Simulation summary

[DFT (r2SCAN)] CrPd6Zn5 in Cmmm: average Bader volume of Cr = 10.9 Å^3, average Bader volume of Pd = 16.9 Å^3, average Bader volume of Zn = 11.4 Å^3
[DFT (r2SCAN)] YMnIrSi2 in I-4m2: average Bader volume of Y = 14.6 Å^3, average Bader volume of Mn = 11.9 Å^3, average Bader volume of Ir = 23.3 Å^3, average Bader volume of Si = 15.9 Å^3
[r2SCAN+rVV10] Y4GaTe3 in Cmmm: average Bader volume of Y = 17.2 Å^3, average Bader volume of Ga = 36.3 Å^3, average Bader volume of Te = 40.8 Å^3
[DFT (r2SCAN)] LaAuGa in Imm2: average Bader volume of La = 22.2 Å^3, average Bader volume of Au = 27.5 Å^3, average Bader volume of Ga = 19.9 Å^3
[DFT (r2SCAN)] Eu2Pt2O7 pyrochlore: average Bader volume of Eu = 14.5 Å^3, average Bader volume of Pt = 13.1 Å^3, average Bader volume of O = 11.7 Å^3
[DFT (r2SCAN)] Bi2(SO4)3 in C2/c: average Bader volume of Bi = 18.6 Å^3, average Bader volume of S = 3.5 Å^3, average Bader volume of O = 17.0 Å^3
[DFT (r2SCAN)] Ag5Se2S in Imm2: average Bader volume of Ag = 20.2 Å^3, average Bader volume of Se = 25.7 Å^3, average Bader volume of S = 22.9 Å^3
[r2SCAN+rVV10] Cs2Mn3S4 in Ibam: average Bader volume of Cs = 34.4 Å^3, average Bader volume of Mn = 13.4 Å^3, average Bader volume of S = 30.7 Å^3
[DFT (r2SCAN)] Sr2LaSbO6 in Fm-3m: average Bader volume of Sr = 19.0 Å^3, average Bader volume of La = 16.9 Å^3, average Bader volume of Sb = 8.6 Å^3, average Bader volume of O = 15.6 Å^3
[DFT (r2SCAN)] CaYZnGa in F-43m: average Bader volume of Ca = 14.1 Å^3, average Bader volume of Y = 18.4 Å^3, average Bader volume of Zn = 27.7 Å^3, average Bader volume of Ga = 32.7 Å^3
[r2SCAN+rVV10] La3CuGeSe7 in P63: average Bader volume of La = 21.6 Å^3, average Bader volume of Cu = 14.7 Å^3, average Bader volume of Ge = 14.6 Å^3, average Bader volume of Se = 30.3 Å^3
[DFT (r2SCAN)] CaNiGeSi2 in I4mm: average Bader volume of Ca = 12.9 Å^3, average Bader volume of Ni = 15.8 Å^3, average Bader volume of Ge = 20.7 Å^3, average Bader volume of Si = 16.7 Å^3
[r2SCAN+rVV10] Cs2Y2NpSe6 in C2/m: average Bader volume of Cs = 38.5 Å^3, average Bader volume of Y = 15.3 Å^3, average Bader volume of Np = 20.2 Å^3, average Bader volume of Se = 38.7 Å^3
[r2SCAN+U] CuSbAsO6 in C2/c: average Bader volume of Cu = 9.9 Å^3, average Bader volume of Sb = 9.0 Å^3, average Bader volume of As = 5.8 Å^3, average Bader volume of O = 12.1 Å^3
[r2SCAN+rVV10] C5H9EuN2O8 in C2221: average Bader volume of N = 17.8 Å^3, average Bader volume of H = 4.8 Å^3, average Bader volume of Eu = 14.6 Å^3, average Bader volume of C = 6.6 Å^3, average Bader volume of O = 15.8 Å^3
[DFT (r2SCAN)] YRuZn in Pnma: average Bader volume of Y = 15.2 Å^3, average Bader volume of Ru = 24.4 Å^3, average Bader volume of Zn = 16.1 Å^3
[DFT (r2SCAN)] HfZrAs in Pnma: average Bader volume of Hf = 18.0 Å^3, average Bader volume of Zr = 17.1 Å^3, average Bader volume of As = 23.6 Å^3
[DFT (r2SCAN)] ZrNiSi2 in Immm: average Bader volume of Zr = 13.8 Å^3, average Bader volume of Ni = 14.1 Å^3, average Bader volume of Si = 15.4 Å^3
[DFT (r2SCAN)] Ba2AgGa3Al4 in P-4m2: average Bader volume of Ba = 26.2 Å^3, average Bader volume of Ag = 26.9 Å^3, average Bader volume of Ga = 28.0 Å^3, average Bader volume of Al = 16.2 Å^3
[DFT (r2SCAN)] Sr2Pd4InSb3 in P-4m2: average Bader volume of Sr = 19.5 Å^3, average Bader volume of Pd = 22.9 Å^3, average Bader volume of In = 21.9 Å^3, average Bader volume of Sb = 26.5 Å^3
[r2SCAN+rVV10] Ba2TeCl2 in P-3m1: average Bader volume of Ba = 28.1 Å^3, average Bader volume of Te = 55.6 Å^3, average Bader volume of Cl = 33.4 Å^3
[DFT (r2SCAN)] Ti4InC2Te in P-6m2: average Bader volume of Ti = 9.9 Å^3, average Bader volume of In = 27.3 Å^3, average Bader volume of C = 14.4 Å^3, average Bader volume of Te = 25.0 Å^3
[r2SCAN+rVV10] N2H4·H2O in P3121: average Bader volume of O = 19.0 Å^3, average Bader volume of N = 15.3 Å^3, average Bader volume of H = 2.9 Å^3
[r2SCAN+rVV10] Y5SiBi4 in I4/m: average Bader volume of Y = 17.3 Å^3, average Bader volume of Si = 38.3 Å^3, average Bader volume of Bi = 43.5 Å^3